Simulation summary

1. C₂₈H₁₈N₄O₂ [P-1]: r²SCAN+rVV10 E_hull 307 meV per atom, cohesive energy 5.38 eV per atom, mass density 1.38 g/cm^3
2. C₄H₂BrIN₂ [Pnma]: r²SCAN+rVV10 E_hull 366 meV per atom, cohesive energy 4.63 eV per atom, mass density 3.02 g/cm^3, E_form (SOC) 0.173 eV per atom
3. Li₄CrSbO₆ [C2]: r²SCAN+U E_hull 0.0 meV per atom, mass density 4.50 g/cm^3, E_form (SOC) -2.212 eV per atom
4. Nb₃SI₄Br₃ [P3m1]: r²SCAN+rVV10 E_hull 0.0 meV per atom, cohesive energy 4.02 eV per atom, mass density 5.57 g/cm^3, E_form (SOC) -0.952 eV per atom
5. half-Heusler LuNiSb: r2SCAN E_hull 0.0 meV per atom, cohesive energy 4.80 eV per atom, mass density 9.79 g/cm^3, E_form (SOC) -0.956 eV per atom
6. CsAc₂PtO₅ [P4/mbm]: r2SCAN E_hull 28 meV per atom, cohesive energy 5.53 eV per atom, mass density 9.02 g/cm^3, E_form (SOC) -2.473 eV per atom
7. L21 Fe₂TaAl: r2SCAN E_hull 0.0 meV per atom, cohesive energy 5.51 eV per atom, mass density 10.52 g/cm^3, E_form (SOC) -0.293 eV per atom
8. Yb₂Te₅O₁₃ [P-1]: r²SCAN+rVV10 (remark: One compound that might be among its lowest competing phases, Yb3Te4O11 (structure by analogy, space group P-1, with 36 atoms in its primitive cell), went uncalculated, so the energy above the hull may be too low) E_hull 1 meV per atom
9. Nb₃O₇F [Cmmm]: r2SCAN E_hull 76 meV per atom, cohesive energy 6.53 eV per atom, mass density 4.35 g/cm^3; vs measured: density = 4.37 g/cm³ (orthorhombic, calculated from X-ray cell)
10. Rb₄CrSe₄ [P4₂/nmc]: r²SCAN+rVV10 E_hull 3 meV per atom, cohesive energy 3.15 eV per atom, mass density 3.71 g/cm^3
11. C₁₂H₁₁ClO₄S [P-1]: r²SCAN+rVV10 E_hull 266 meV per atom, cohesive energy 4.88 eV per atom, mass density 1.60 g/cm^3
12. Cu4Hf7S16 [R3m]: r2SCAN E_hull 0.0 meV per atom, cohesive energy 5.44 eV per atom, mass density 6.00 g/cm^3, E_form (SOC) -1.461 eV per atom
13. KMn₂PdBr₈ [P-1]: r²SCAN+U+rVV10 E_hull 100 meV per atom, mass density 4.27 g/cm^3
14. K₃Mn₂Cl₇ [I4/mmm]: r²SCAN+U+rVV10 E_hull 19 meV per atom, mass density 2.50 g/cm^3; vs measured: density = 2.45 g/cm³ (K3Mn2Cl7 type, tetragonal, pycnometry)
15. KAsOF₄ [P2₁/c]: r2SCAN E_hull 0.0 meV per atom, cohesive energy 3.88 eV per atom, mass density 3.45 g/cm^3
16. ScPa₃N₆ [Cmc2₁]: r2SCAN E_hull 45 meV per atom, cohesive energy 7.12 eV per atom, mass density 9.59 g/cm^3, E_form (SOC) -1.952 eV per atom
17. C11H18O3S2 [C2]: r²SCAN+rVV10 E_hull 164 meV per atom, cohesive energy 4.40 eV per atom, mass density 1.45 g/cm^3
18. SrPaCl₆ [R-3]: r²SCAN+rVV10 E_hull 40 meV per atom, cohesive energy 4.58 eV per atom, mass density 3.60 g/cm^3, E_form (SOC) -2.493 eV per atom
19. Na₂NiBr₄ [Cmmm]: r²SCAN+U+rVV10 E_hull 41 meV per atom, mass density 3.76 g/cm^3
20. skutterudite Ge₃Ir₂Se₃: r2SCAN E_hull 0.0 meV per atom, cohesive energy 4.71 eV per atom, mass density 8.73 g/cm^3, E_form (SOC) -0.512 eV per atom; vs measured: IrGe1.5Se1.5 (alloy, skutterudite-type, ordered anions, R-3): density = 8.89 g/cm³ (298 K, X-ray density)
21. C₁₁H₁₈O₃ [P2₁]: r²SCAN+rVV10 E_hull 136 meV per atom, cohesive energy 4.52 eV per atom, mass density 1.24 g/cm^3
22. ordered CdTe₀.₂₅Se₀.₇₅ [P-43m]: r²SCAN+rVV10 E_hull 11 meV per atom, cohesive energy 2.65 eV per atom, mass density 5.66 g/cm^3, E_form (SOC) -0.659 eV per atom
23. Ti3Ni4Bi2Sb2 [I-42m]: r2SCAN E_hull 0.0 meV per atom, cohesive energy 4.33 eV per atom, mass density 8.29 g/cm^3, E_form (SOC) -0.456 eV per atom
24. Cs₄AgBr₃ [Cmmm]: r²SCAN+rVV10 E_hull 96 meV per atom, cohesive energy 2.79 eV per atom, mass density 3.79 g/cm^3